{"formula": "zircon-type hafnium(IV) silicate", "sg": "I41/amd, No. 141", "case": "Zr_i diffusion, q=+2", "xc": "HSE", "migration energy along [0 0 1] [eV]": 0.27}
{"formula": "Sn2Se3S", "sg": "P-1", "case": "electrons", "xc": "HSE06 with spin–orbit coupling", "S at carrier concentration 1e+18 cm⁻³ and T = 900 K [μV K⁻¹]": -571, "S at carrier concentration 1e+19 cm⁻³ and T = 900 K [μV K⁻¹]": -408, "S at carrier concentration 1e+20 cm⁻³ and T = 900 K [μV K⁻¹]": -217, "S at carrier concentration 1e+21 cm⁻³ and T = 900 K [μV K⁻¹]": -69}
{"formula": "monoclinic CaMg5Se6", "sg": "C2/m, No. 12", "case": "+1% (100) biaxial strain, out-of-plane dimension fixed", "xc": "r²SCAN", "εs": 19.4}
{"formula": "tetragonal Ti3Co2", "sg": "P4/mmm, No. 123", "xc": "r²SCAN", "ħω_p [eV]": 3.41, "root-mean-square Fermi velocity [×10⁵ m/s]": 2.96, "ρ·λ [×10⁻¹⁶ Ω m²]": 14.0, "lowest Drude plasma frequency [eV]": 2.68, "ωp,max [eV]": 3.72, "resistivity × MFP along the best axis [×10⁻¹⁶ Ω m²]": 12.3}
{"formula": "monoclinic CsV3[BP2O8(OH)2]2·2H2O", "sg": "C2/m, No. 12", "xc": "r²SCAN+U", "cell volume per atom [Å³ per atom]": 10.4}
{"formula": "monoclinic CaAl2O4 (calcium monoaluminate)", "sg": "P21/m, No. 11", "xc": "r²SCAN", "bulk modulus B [GPa]": 156}
{"formula": "monoclinic In2AlAsSe3", "sg": "Cm, No. 8", "xc": "r²SCAN+rVV10 and r²SCAN", "single-crystal elastic constant C11 [GPa]": 71.3, "single-crystal elastic constant C12 [GPa]": 10.6, "single-crystal elastic constant C13 [GPa]": 19.1, "single-crystal elastic constant C22 [GPa]": 85.9, "single-crystal elastic constant C23 [GPa]": 28.1, "single-crystal elastic constant C33 [GPa]": 74.0}
{"formula": "trigonal InBi4Se7", "sg": "P-3m1, No. 164", "xc": "r²SCAN+D3(BJ)", "remark": "doubtful: the average over energy may be far from the value at the Fermi level itself, and can even change the other way", "D(E) averaged from about 0.4 eV below to about 0.4 eV above EF [states/eV per atom]": 0.237}
{"formula": "tetragonal LuGaSn2", "sg": "P4/nmm, No. 129", "xc": "rev-vdW-DF2", "D(E) averaged from about 0.2 eV below to about 0.2 eV above EF [states/eV per atom]": 0.426}
{"formula": "trigonal MnAlIrO6", "sg": "P-31c, No. 163", "xc": "r²SCAN+U", "Bader partial charge averaged over Mn sites [e]": 2.01, "Bader partial charge averaged over Al sites [e]": 2.59, "Bader partial charge averaged over Ir sites [e]": 2.10, "Bader partial charge averaged over O sites [e]": -1.12}
{"formula": "triclinic W9Se13S17", "sg": "P1, No. 1", "xc": "r²SCAN+rVV10", "modulus of elasticity in shear [GPa]": 17, "Young's modulus (Y) [GPa]": 44}
{"formula": "monoclinic Ag2MgSiSe3S", "sg": "Cm, No. 8", "xc": "r²SCAN", "modulus of elasticity in shear [GPa]": 16, "Young's modulus (Y) [GPa]": 43}